Calculations on BiAlO₃ (space group R3m) with r2SCAN meta-GGA (remark: signs depend on the cell's orientation) yield a piezoelectric stress coefficient (e15) of 4.39 C/m², a piezoelectric stress coefficient (e22) of -0.72 C/m², a piezoelectric stress coefficient (e31) of 2.32 C/m² and a piezoelectric stress coefficient (e33) of 2.55 C/m². Calculations on the (1 3 1) surface plane of ScHf₃S₆ (space group C2/m) with r²SCAN+rVV10 yield a surface energy of 0.77 J/m2.